Task: estimate the r²SCAN result for MgRh2In (Fm-3m) (remark: metallic, and in good metals electrons carry most of the heat).
Answer: carrier thermal conductivity at room temperature according to the Wiedemann–Franz law 190 W m⁻¹ K⁻¹, ratio of bulk modulus to shear modulus 1.95, longitudinal wave speed cL 5.33 km s⁻¹, transverse wave speed cT 2.94 km s⁻¹, mean sound speed 3.28 km s⁻¹, characteristic Debye temperature Θ 391 K and minimum lattice thermal conductivity 1.0 W m⁻¹ K⁻¹

Task: estimate the r2SCAN+rVV10 result for tetragonal mercury cadmium selenide (HgCd3Se4) (No. 115).
Answer: calculated density 6.21 g/cm³, signed distance to the hull of all other phases (positive above) 9 meV atom⁻¹ and cohesive energy of the solid 2.53 eV/atom

Task: estimate the r²SCAN result for orthorhombic intermetallic LaYNi2 (No. 38).
Answer: interband ε2 at 3 eV 13 and interband ε2 at 5 eV 6.8

Q: What does HISS give for a freestanding sheet of monoclinic Ga2SeS (No. 10) (layer count 2) (remark: doubtful: the result may have an error that comes from the set-up or the analysis)?
A: The electron band mass is 0.28 m_0.

Q: What does r2SCAN+rVV10 give for hexagonal lead sulphide (No. 186)?
A: The E_hull is 65 meV atom⁻¹, the cohesive energy of the solid is 3.70 eV/atom, the calculated density is 7.36 g/cm³ and the energy of formation including the spin-orbit interaction is -0.495 eV/atom.
In the lab, PbS (Fm-3m) shows a cohesive energy of 570 kJ/mol (heats of formation) and a formation enthalpy of -100 kJ/mol (298 K). In the lab, PbS (phase not stated) shows a density of 7500 kg/m³ (cubic).

Q: What does r²SCAN give for UPdGe (Pnma)?
A: The U 6d projected DOS at the Fermi level (states/eV per U atom) is 0.30, the U 5f projected DOS at the Fermi level (states/eV per U atom) is 1.20, the Pd 4d projected DOS at the Fermi level (states/eV per Pd atom) is 0.16, the Ge 4s projected DOS at the Fermi level (states/eV per Ge atom) is 0.011 and the Ge 4p projected DOS at the Fermi level (states/eV per Ge atom) is 0.18.

Task: estimate the r2SCAN+rVV10 result for orthorhombic cadmium thorium selenide (CdTh5Se4) (No. 63).
Answer: calculated density 9.90 g/cm³, signed distance to the hull of all other phases (positive above) 35 meV atom⁻¹, cohesive energy of the solid 5.78 eV/atom and total density of states (TDOS) at EF 0.73 per eV per atom

Task: estimate the r2SCAN0 result for tetragonal Pb4Ga4GeS12 (No. 114) (geometry: r2SCAN).
Answer: calculated energy gap 4.02 eV
In experiments on it, the band gap is 2.35 eV (tetragonal, approximate).